Calculated properties

Q: What does r2SCAN+rVV10 give for orthorhombic lithium thiogallate?
A: The formation energy is -1.19 eV/atom.

Q: What does r2SCAN give for the AlCOY (011̄2) surface in R3̄m?
A: The surface energy is 1.29 J/m2.

Task: estimate the LDA result for Al₂₀LaTi₂ in Fd3̄m.
Answer: formation energy -0.26 eV/atom

Q: What does HSE06 give for ammonium squarate ((NH₄)₂C₄O₄) in C2/m?
A: The calculated band gap is 4.37 eV.

Task: estimate the r2SCAN+rVV10 result for La8SnBi4Te3 in R-3m.
Answer: states at the Fermi level per eV per atom of its element (La 5d) 0.46, states at the Fermi level per eV per atom of its element (La 4f) 0.079, states at the Fermi level per eV per atom of its element (Sn 5s) 0.002, states at the Fermi level per eV per atom of its element (Sn 5p) 0.17, states at the Fermi level per eV per atom of its element (Bi 6s) 0.001 and states at the Fermi level per eV per atom of its element (Bi 6p) 0.083

Q: What does HSE06+BSE give for LaO2 in C2/m (remark: doubtful)?
A: The binding energy of the lowest direct exciton is 1.926 eV, the energy of the lowest bright exciton is 3.649 eV and the refractive index at 589 nm with excitons is 2.075.

Task: estimate the PBEsol result for Fe₃VZr₂ in R3̄m (P = 8 GPa) (remark: without LO-TO splitting).
Answer: highest zone-center phonon 356 cm-1

Q: What does r2SCAN give for BaAg3Au2 in P6/mmm?
A: The unscreened plasma energy of free electrons is 5.64 eV, the least unscreened plasma energy over polarisations is 4.04 eV, the lowest plasmon is 3.21 eV, the width of clear window above plasmon is 0.00 eV, the plasmonic quality −ε1/ε2 at 633 nm is 0.81 and the sunlight absorbed by an opaque piece is 33 %.

Task: estimate the r2SCANh result for Sc6WN8 in Fm-3m.
Answer: formation energy -1.81 eV/atom

Task: estimate the r2SCAN+rVV10 result for P6/mmm LaGa2(10-12) on I4/mmm BaO2(001).
Answer: shortest distance across 1.92 Å and interface dipole 0.32 eV

Q: What does r2SCAN+rVV10 give for C₁₀H₂₆O₆P₂Sn in P1̄?
A: The elastic constant (C45) is 2.2 GPa, the elastic constant (C46) is 1.1 GPa and the elastic constant (C56) is 1.4 GPa.

Task: estimate the r2SCAN + spin-orbit coupling result for GeNaS₂ in P2/m.
Answer: valence spin splitting 0.00 meV, valence spin splitting coefficient α 0.00 eV Å, conduction spin splitting 0.00 meV and conduction spin splitting coefficient α 0.00 eV Å

Q: What does r2SCAN+rVV10 give for Pu3Sb in Pm-3m?
A: The states at Fermi level with spin-orbit coupling is 1.58 per eV per atom.

Q: What does r2SCAN give for the Ga₂Ir₅Sr₂ (101̄4) surface in R3̄m?
A: The surface energy is 1.54 J/m2.

Task: estimate the r2SCAN result for In₆MgSn in P4/mmm.
Answer: interband ε2 (0.5 eV) 159, interband ε2 (0.75 eV) 119, interband ε2 (1 eV) 80, interband ε2 (1.25 eV) 52, interband ε2 (1.5 eV) 34 and interband ε2 (2 eV) 16

Q: What does r2SCAN give for AgCu₃Zn₄ in P4/mmm (remark: metallic, and in good metals electrons carry most of the heat)?
A: The bulk over shear modulus is 3.78, the longitudinal sound speed is 4.41 km/s, the transverse sound speed is 1.95 km/s, the mean sound speed is 2.20 km/s, the Debye temperature is 277 K and the minimum lattice thermal conductivity is 0.83 W/(m K).